Calculated properties

Crystal	Space group	Case	Functional	Remark	Result
hexagonal NaSrP	P-62m	hole-type charge carriers	r2SCAN+SOC	-	maximum PF/τ at 300 K with a Seebeck coefficient of at least 100 μV/K in magnitude 4.1 ×10¹⁰ W/(m K² s)
HfNb(PO4)3	R3c	electrons	HSE06+SOC	-	maximum power factor divided by relaxation time at 300 K 12 ×10¹⁰ W/(m K² s); maximum power factor divided by relaxation time at 600 K 11 ×10¹⁰ W/(m K² s); maximum power factor divided by relaxation time at 900 K 9.1 ×10¹⁰ W/(m K² s)
orthorhombic Cs<sub>2</sub>Zn<sub>3</sub>S<sub>4</sub>	Ibam	hole-type charge carriers	HSE06+SOC	-	maximum power factor divided by relaxation time at 300 K 9.3 ×10¹⁰ W/(m K² s)
orthorhombic CaCuScSeS<sub>2</sub>	Cmcm	hole-type charge carriers	r2SCAN+SOC	The undoped crystal's own electrons and holes change the coefficient by 10 μV/K or more up to 10¹⁸ per cm³ at 900 K, and the second set's often at heavier doping and lower temperature too. Those values hang on the gap, and on giving electrons and holes the same relaxation time. r2SCAN usually makes a gap too narrow. HSE06 gives these bands a gap of 1.64 eV	maximum power factor divided by relaxation time at 300 K 11 ×10¹⁰ W/(m K² s); maximum power factor divided by relaxation time at 600 K 29 ×10¹⁰ W/(m K² s); maximum power factor divided by relaxation time at 900 K 42 ×10¹⁰ W/(m K² s)